| crystal | symmetry | theory | result |
|---|---|---|---|
| Ta2Pd | I4/mcm | SCAN | cell volume V 203.4 Å³; number of atoms in the cell 12 |
| Cu2SeS | I-42d | DFT-r2SCAN | cell volume V 297.4 Å³; number of formula units Z 4 |
| Bi2Ge3O9 | P63/m | DFT-PBEsol | cell volume 415.9 Å³; number of atoms in the cell 28 |
| CO2 | Fm-3m | SevenNet-l3i5 (machine-learned potential) | cell volume (12 atoms) 88.41 Å³; volume per atom 7.367 Å³ |
| U3Si | I4/mcm | DFT-r2SCAN | conventional cell volume (Z = 4) 302.9 Å³ |
| Cs2LiCrH6 | P-3m1 | MACE-MPA-0 (machine-learned potential) | unit cell volume (10 atoms) 170.0 Å³ |
| Ba[BO(OH)2]2 | C2/m | DFT-r2SCAN | conventional cell volume 284.7 Å³; number of atoms in the cell 26 |
| B2 TiRu | - | r2SCAN+rVV10 | unit cell volume 28.60 Å³; number of formula units Z 1; volume per atom 14.30 Å³ |